DFT results

r²SCAN+U run on CaCrF₄ (I4/mcm), at a temperature of 600 K finished: cubic-to-harmonic force ratio in percent at classical thermal displacements = 29, 4ph percentage of the scattering rate of heat-carrying modes = 17, tunnelling contribution as a percentage of thermal conductivity = 24
r²SCAN+U run on LaNiB3O7 (Cmme), at 600 K finished: cubic-to-harmonic force ratio in percent at classical thermal displacements = 15, 4ph percentage of the scattering rate of heat-carrying modes = 10, tunnelling contribution as a percentage of thermal conductivity = 16
r2SCAN run on Nb₃Si₂ (P4/mbm), at a temperature of 600 K finished: cubic-to-harmonic force ratio in percent at classical thermal displacements = 16, 4ph percentage of the scattering rate of heat-carrying modes = 8, tunnelling contribution as a percentage of thermal conductivity = 2
r2SCAN run on RuB (P-6m2), at 300 K finished: cubic-to-harmonic force ratio in percent at classical thermal displacements = 12, 4ph percentage of the scattering rate of heat-carrying modes = 3, tunnelling contribution as a percentage of thermal conductivity = 0.00
r²SCAN+rVV10 run on Cs₂BeCrS₄ (Fddd), at a temperature of 300 K finished: cubic-to-harmonic force ratio in percent at classical thermal displacements = 20, 4ph percentage of the scattering rate of heat-carrying modes = 15, tunnelling contribution as a percentage of thermal conductivity = 9
r²SCAN+U run on In₂MoSbO₈ (Cmmm), at a temperature of 600 K finished: cubic-to-harmonic force ratio in percent at classical thermal displacements = 20, 4ph percentage of the scattering rate of heat-carrying modes = 11, tunnelling contribution as a percentage of thermal conductivity = 6
r2SCAN run on antiperovskite Mn₄N, at a temperature of 300 K finished: cubic-to-harmonic force ratio in percent at classical thermal displacements = 16, 4ph percentage of the scattering rate of heat-carrying modes = 16, tunnelling contribution as a percentage of thermal conductivity = 0.00
r²SCAN+U run on PrCrTeO₆ (P3̄1c), at a temperature of 300 K finished: cubic-to-harmonic force ratio in percent at classical thermal displacements = 13, 4ph percentage of the scattering rate of heat-carrying modes = 4, tunnelling contribution as a percentage of thermal conductivity = 4
r²SCAN+rVV10 run on ordered In₀.₂₅Ga₀.₇₅Se (P6₃mc), at a temperature of 600 K finished: cubic-to-harmonic force ratio in percent at classical thermal displacements = 26, 4ph percentage of the scattering rate of heat-carrying modes = 18, tunnelling contribution as a percentage of thermal conductivity = 1
r²SCAN+rVV10 run on Sr₂ZnBiAs (Cmc2₁), at a temperature of 300 K finished: cubic-to-harmonic force ratio in percent at classical thermal displacements = 20, 4ph percentage of the scattering rate of heat-carrying modes = 8, tunnelling contribution as a percentage of thermal conductivity = 6
r²SCAN+rVV10 run on BaGd2S4 (Pnma), at 300 K finished: cubic-to-harmonic force ratio in percent at classical thermal displacements = 18, 4ph percentage of the scattering rate of heat-carrying modes = 5, tunnelling contribution as a percentage of thermal conductivity = 5
r2SCAN run on ordered In₀.₅Al₀.₅N (Pmc2₁), at a temperature of 300 K finished: cubic-to-harmonic force ratio in percent at classical thermal displacements = 14, 4ph percentage of the scattering rate of heat-carrying modes = 4, tunnelling contribution as a percentage of thermal conductivity = 0.00
r2SCAN run on Sr₂Mg₂P₃ (C2/m), at a temperature of 600 K finished: cubic-to-harmonic force ratio in percent at classical thermal displacements = 27, 4ph percentage of the scattering rate of heat-carrying modes = 9, tunnelling contribution as a percentage of thermal conductivity = 14
r2SCAN run on MgZnSi2O6 (C2/c), at 300 K finished: cubic-to-harmonic force ratio in percent at classical thermal displacements = 13, 4ph percentage of the scattering rate of heat-carrying modes = 8, tunnelling contribution as a percentage of thermal conductivity = 8
r²SCAN+rVV10 run on Sr₅SnSe₆ (C2/m), at a temperature of 300 K finished: cubic-to-harmonic force ratio in percent at classical thermal displacements = 20, 4ph percentage of the scattering rate of heat-carrying modes = 21
r2SCAN run on Dy₄B₆O₁₅ (C2/c), at a temperature of 600 K finished: cubic-to-harmonic force ratio in percent at classical thermal displacements = 16, 4ph percentage of the scattering rate of heat-carrying modes = 9, tunnelling contribution as a percentage of thermal conductivity = 36
r2SCAN run on Co₂PtS₄ (Fd3̄m), at a temperature of 300 K finished: cubic-to-harmonic force ratio in percent at classical thermal displacements = 18, 4ph percentage of the scattering rate of heat-carrying modes = 4, tunnelling contribution as a percentage of thermal conductivity = 2
r2SCAN run on CuAlTeS (I2₁2₁2₁), at a temperature of 300 K finished: cubic-to-harmonic force ratio in percent at classical thermal displacements = 20, 4ph percentage of the scattering rate of heat-carrying modes = 16, tunnelling contribution as a percentage of thermal conductivity = 3
r2SCAN run on SC16 GaAs (Pa3̄), at a temperature of 600 K finished: cubic-to-harmonic force ratio in percent at classical thermal displacements = 23, 4ph percentage of the scattering rate of heat-carrying modes = 11, tunnelling contribution as a percentage of thermal conductivity = 4
r²SCAN+rVV10 run on Zn₃In₂Te₆ (R3), at a temperature of 600 K finished: cubic-to-harmonic force ratio in percent at classical thermal displacements = 29, 4ph percentage of the scattering rate of heat-carrying modes = 18, tunnelling contribution as a percentage of thermal conductivity = 7
r2SCAN run on delafossite YCuO2 (R-3m), at 600 K finished: cubic-to-harmonic force ratio in percent at classical thermal displacements = 27, 4ph percentage of the scattering rate of heat-carrying modes = 25, tunnelling contribution as a percentage of thermal conductivity = 2
r²SCAN+rVV10 run on Nd4S3Br6 (C2/c), at 300 K finished: cubic-to-harmonic force ratio in percent at classical thermal displacements = 18, 4ph percentage of the scattering rate of heat-carrying modes = 21, tunnelling contribution as a percentage of thermal conductivity = 43
r²SCAN+rVV10 run on SrCa3Se4 (Cmmm), at 300 K finished: cubic-to-harmonic force ratio in percent at classical thermal displacements = 18, 4ph percentage of the scattering rate of heat-carrying modes = 10, tunnelling contribution as a percentage of thermal conductivity = 2
r2SCAN run on Nb2C (Pnma), at 600 K finished: cubic-to-harmonic force ratio in percent at classical thermal displacements = 16, 4ph percentage of the scattering rate of heat-carrying modes = 17, tunnelling contribution as a percentage of thermal conductivity = 0.00
r²SCAN+U run on NiU₂O₆ (P321), at a temperature of 300 K finished: cubic-to-harmonic force ratio in percent at classical thermal displacements = 14, 4ph percentage of the scattering rate of heat-carrying modes = 3, tunnelling contribution as a percentage of thermal conductivity = 9
r2SCAN run on CaAuAs (P6₃/mmc), at a temperature of 300 K finished: cubic-to-harmonic force ratio in percent at classical thermal displacements = 25, 4ph percentage of the scattering rate of heat-carrying modes = 22, tunnelling contribution as a percentage of thermal conductivity = 4
r²SCAN+U run on TbFeO3 (Pnma), at 600 K finished: cubic-to-harmonic force ratio in percent at classical thermal displacements = 20, 4ph percentage of the scattering rate of heat-carrying modes = 14, tunnelling contribution as a percentage of thermal conductivity = 22
r2SCAN run on BaAgB9O15 (R3c), at 300 K finished: cubic-to-harmonic force ratio in percent at classical thermal displacements = 12
r2SCAN run on Zn₂SiO₅ (Imm2), at a temperature of 300 K finished: cubic-to-harmonic force ratio in percent at classical thermal displacements = 16, 4ph percentage of the scattering rate of heat-carrying modes = 17, tunnelling contribution as a percentage of thermal conductivity = 4
r2SCAN run on ordered Cd₀.₅Zn₀.₅S (Cm), at a temperature of 300 K finished: cubic-to-harmonic force ratio in percent at classical thermal displacements = 22, 4ph percentage of the scattering rate of heat-carrying modes = 21, tunnelling contribution as a percentage of thermal conductivity = 1
r²SCAN+rVV10 run on In₂Te₂S (Imm2), at a temperature of 300 K finished: cubic-to-harmonic force ratio in percent at classical thermal displacements = 20, 4ph percentage of the scattering rate of heat-carrying modes = 22, tunnelling contribution as a percentage of thermal conductivity = 1
r²SCAN+U run on CuNiO₂ (C2/m), at a temperature of 600 K finished: cubic-to-harmonic force ratio in percent at classical thermal displacements = 26, 4ph percentage of the scattering rate of heat-carrying modes = 11, tunnelling contribution as a percentage of thermal conductivity = 3